{"compound": "CrRu3", "space_group": "P63/mmc, hexagonal", "method": "r2SCAN", "chromium site moment [Bohr magnetons]": 2.39, "ruthenium site moment [Bohr magnetons]": -0.58}
{"compound": "Fm-3m TaC(100) on Pnnm FeP2(010)", "method": "r2SCAN+rVV10", "minimum interfacial distance [Å]": 1.82, "dipole-induced potential shift at the interface [eV]": -1.46}
{"compound": "La3Fe4CmO12", "space_group": "Pm, monoclinic", "method": "r2SCAN+U", "ΔEf [eV/atom]": -2.8}
{"compound": "RhSnS", "space_group": "P21/c, monoclinic", "system": "(001) slab, top layer Sn, then RhS, from the bulk band edges", "method": "HSE06", "conduction band minimum below the vacuum level [eV]": 4.3}
{"compound": "HgIrCl6", "space_group": "C2, monoclinic", "method": "r2SCAN+rVV10", "volume [A^3/atom]": 25}
{"compound": "Zn2TaN3", "space_group": "Cmc21, orthorhombic", "system": "point defect Mg_i", "method": "the study of a defect (r2SCAN, against HSE06's band edges, with one trapped carrier's self-interaction removed)", "defect formation energy E_f (EF at midgap, most favorable chemical potentials) [eV]": 2.70, "ΔEf of the interstitial (EF at mid-gap, μ of the pure element) [eV]": 0.80}
{"compound": "NaHoNiWO6", "space_group": "P21", "method": "r2SCAN+U", "electron density-of-states effective mass [mₑ]": 12, "conduction-band effective DOS at 300 K [per cm³]": 9.9e+20, "spacing of the two lowest conduction bands in the spin channel of the CBM [eV]": 0.00, "valence-band hole effective mass [mₑ]": 5.7, "valence-band density-of-states effective mass [mₑ]": 5.9, "effective density of states for holes at T = 300 K [per cm³]": 3.6e+20}
{"compound": "ScIrCoGa", "space_group": "F-43m, cubic", "method": "PET-OMat-S (machine-learned potential)", "volume [A^3/atom]": 14}
{"compound": "SrZnCdF6", "space_group": "P312", "system": "-1% biaxial strain in the (0001) plane", "method": "PBEsol", "lowest Γ-point phonon frequency excluding acoustic modes (imaginary reported as negative) [1/cm]": 61.68, "ε∞ (isotropic average)": 2.349, "static refractive index n(0) averaged over directions": 1.532, "refractive index difference ne − no": -0.039}
{"compound": "Ba2LaRuO6", "space_group": "P-1, triclinic", "system": "at a pressure of 8 GPa", "method": "PBEsol", "remark": "not the ground state; without LO-TO splitting", "maximum zone-center phonon frequency (no LO-TO splitting) [1/cm]": 777}
{"compound": "MgNi2Sn", "space_group": "Fm-3m, cubic", "method": "r2SCAN+rVV10", "bulk modulus B0 [GPa]": 134}
{"compound": "CrTiTe4", "space_group": "C2/m, monoclinic", "method": "r2SCAN+rVV10", "stiffness coefficient c11 [GPa]": 41.9, "stiffness coefficient c12 [GPa]": 26.2, "stiffness coefficient c13 [GPa]": 21.2, "stiffness coefficient c22 [GPa]": 81.6, "stiffness coefficient c23 [GPa]": 15.6, "stiffness coefficient c33 [GPa]": 73.8}
{"compound": "RuPd2Si4", "space_group": "R-3m", "method": "LDA", "ΔEf [eV/atom]": -0.4}
{"compound": "YAu4Ag2", "space_group": "I4/mmm, tetragonal", "method": "vdW-DF", "density of states N(E) averaged over approximately EF ± 0.4 eV [states/eV per atom]": 0.450}
{"compound": "ordered Ba0.375Sr0.125Ca0.5", "space_group": "I4/mmm, tetragonal", "method": "r2SCAN", "Ba 5d contribution to N(EF) in states per eV per Ba atom": 1.57, "Sr 4d contribution to N(EF) in states per eV per Sr atom": 1.18, "Ca 3d contribution to N(EF) in states per eV per Ca atom": 0.61}
{"compound": "Sr2ThS4", "space_group": "Cmmm", "method": "HSE06", "calculated bandgap energy [eV]": 3.5}
{"compound": "dittmarite-type KMgPO4·H2O", "system": "CB electrons", "method": "HSE06 with spin–orbit coupling", "maximum PF/τ at 300 K [×10¹⁰ W/(m K² s)]": 2.9, "maximum PF/τ at 600 K [×10¹⁰ W/(m K² s)]": 8.0, "maximum PF/τ at 900 K [×10¹⁰ W/(m K² s)]": 15}
{"compound": "CaY3In4", "space_group": "R-3m, rhombohedral", "method": "r2SCAN", "n(Y 4d) per atom summed over filled states": 2.1, "occupied Y 4d band center relative to the Fermi level [eV]": -2.09, "n(In 5s) per atom summed over filled states": 1.3, "occupied In 5s band center relative to the Fermi level [eV]": -5.85, "n(In 5p) per atom summed over filled states": 2.3, "occupied In 5p band center relative to the Fermi level [eV]": -2.17}
{"compound": "MnSn2F6", "space_group": "P-3m1, trigonal", "method": "r2SCAN+U+rVV10", "effective density of states for holes at T = 300 K [per cm³]": 1.9e+20, "energy separation to the next valence band of the same spin [eV]": 0.04, "splitting between the highest spin-up and highest spin-down valence states [eV]": 0.79}
{"compound": "Ba3Ge2H2O6", "space_group": "R-3m", "method": "r2SCAN+rVV10", "shear modulus G [GPa]": 32, "Young's modulus [GPa]": 84}
{"compound": "AgSn2Bi", "space_group": "P21/m, monoclinic", "method": "r2SCAN", "density of states N(E) averaged over approximately EF ± 0.2 eV [states/eV per atom]": 0.424}
{"compound": "LiICl2", "space_group": "P63/mmc, hexagonal", "system": "at a pressure of 0.5 GPa", "method": "TASK", "strong-absorption edge at α = 10 × 10⁴ cm⁻¹ [eV]": 4.173, "reflectance at 589 nm [%]": 10.85, "refractive index n (λ = 589 nm)": 1.983, "k (589 nm)": 0.009, "refractive index n (λ = 193 nm)": 1.080, "k (193 nm)": 0.483}
{"compound": "SrHfSb", "space_group": "I4/mmm, tetragonal", "method": "r2SCAN", "lowest Γ-point phonon frequency excluding acoustic modes (imaginary reported as negative) [1/cm]": 79.06}
{"compound": "Cmcm Y3Ge4(001)/I4/mmm HfH2(101) stack", "method": "r2SCAN+rVV10", "ideal work of separation (W_sep) [J/m^2]": 1.89, "minimum interfacial distance [Å]": 2.28, "contact potential difference [eV]": 0.506}
{"compound": "Hf4InAlC2", "space_group": "P-3m1, trigonal", "method": "r2SCAN", "stiffness coefficient c11 [GPa]": 301, "stiffness coefficient c12 [GPa]": 67.2, "stiffness coefficient c13 [GPa]": 67.6, "stiffness coefficient c33 [GPa]": 268, "stiffness coefficient c44 [GPa]": 99.5, "stiffness coefficient c14 [GPa]": -0.4}
{"compound": "Zr8Ta3SbO26", "space_group": "C2, monoclinic", "system": "(11-6) slab", "method": "r2SCAN", "surface energy σ [J/m^2]": 1.4}
{"compound": "Ba6Bi2SbAs", "space_group": "P21/c, monoclinic", "method": "r2SCAN+rVV10", "bulk modulus B0 [GPa]": 25}
{"compound": "LuIn2Al", "space_group": "P4/mmm, tetragonal", "method": "PET-OMAD-S (machine-learned potential)", "ΔEf [eV/atom]": -0.3}
{"compound": "ErPt5Ga2", "space_group": "I4/mmm, tetragonal", "system": "(114) slab", "method": "RPBE", "DFT-RPBE adsorption energy Ead of molecularly adsorbed CO2 [eV]": -0.51}
{"compound": "I4/mmm In(101) on Fm-3m NiSi2(111)", "method": "r2SCAN+rVV10", "ideal work of separation (W_sep) [J/m^2]": 1.41, "minimum interfacial distance [Å]": 2.68, "contact potential difference [eV]": -0.620}
{"compound": "SbSiTe3", "space_group": "R-3, rhombohedral", "system": "carriers: electrons, per-atom: 0.05", "method": "PBEsol", "superconducting transition temperature at a doping of 0.05 electrons per atom [K]": 6.1, "superconducting Tc from an anisotropic calculation with 0.05 excess electrons/atom [K]": 6.2, "electron-phonon coupling constant λ at a doping of 0.05 electrons per atom": 1.25, "α²F-weighted log-average phonon energy with 0.05 extra electrons per atom [meV]": 5.2}
{"compound": "Sr2Pt4InSb3", "space_group": "P-4m2, tetragonal", "method": "r2SCAN", "density of states at the Fermi energy including spin-orbit interaction [per eV per atom]": 0.48}